- tetragonal SnAuNb2 (#139): DFT (r2SCAN) unit cell volume (Z = 2) 146.2 Å³
- orthorhombic VNbAsP (#44): PET-OMat-S (machine-learned potential) volume of the unit cell 126.2 Å³, number of atoms in the cell 8
- Mg3BN3 (P63/mmc): hybrid DFT (HSE06) cell volume 173.2 Å³, number of formula units Z 2, volume per atom 12.37 Å³
- Ge2Sn9C5 (R3m): DFT (PBEsol) unit cell volume (hexagonal axes, Z = 3) 930.8 Å³, volume per atom 19.39 Å³